Calculated properties

At the r2SCAN meta-GGA level, layered hexagonal MgMoN$_2$ shows an average on-site IFC (Mg) of 180 N/m, an average on-site IFC (Mo) of 584 N/m and an average on-site IFC (N) of 296 N/m.
At the r2SCAN+rVV10 level, Cs4U(SCN)8 (space group P4/n) shows an average on-site IFC (Cs) of 25 N/m, an average on-site IFC (U) of 280 N/m, an average on-site IFC (C) of 750 N/m, an average on-site IFC (N) of 589 N/m and an average on-site IFC (S) of 225 N/m.
According to r2SCAN+U, cubic Mn$_3$B$_7$O$_{13}$I boracite has an average on-site IFC (Mn) of 133 N/m, an average on-site IFC (B) of 512 N/m, an average on-site IFC (O) of 410 N/m and an average on-site IFC (I) of 64 N/m.
According to r2SCAN meta-GGA, Ba$_3$GeO$_5$ (space group P4/ncc) has an average on-site IFC (Ba) of 97 N/m, an average on-site IFC (Ge) of 583 N/m and an average on-site IFC (O) of 163 N/m.